Ir$_8$Ge$_8$Cl (space group Cm, #8), nonmagnetic calculation by r2SCAN => calculated energy band gap 0.0 eV
Sm$_2$Ta$_2$O$_7$Cl$_2$ (space group C2/m, #12) by GW (G0W0@r²SCAN) (remark: 4f levels left out) => calculated energy band gap 5.2 eV